Within r2SCAN meta-GGA, GdP5 (P21/m) (at 300 K) is found to have a cubic forces at classical thermal displacements percent of harmonic of 16, a four phonon percent of heat carrying phonons scattering of 3 and a tunnelling percent of conductivity of 1. Sr2PoO4 (Pbam) was studied in r2SCAN meta-GGA, where its energy above hull equals 0.0 meV/atom, its cohesive energy equals 4.71 eV/atom, its density equals 6.52 g/cm³ and its formation energy with spin-orbit coupling equals -2.167 eV/atom. YRu₂P₂ (I4/mmm) was studied in r2SCAN meta-GGA, where its formation energy equals -1.13 eV/atom. Ac₂CuAlO₆ (P4/mmm) was studied in r2SCAN meta-GGA, where its Neel temperature equals 425 K, its mean field temperature equals 816 K and its Curie Weiss temperature equals -666 K.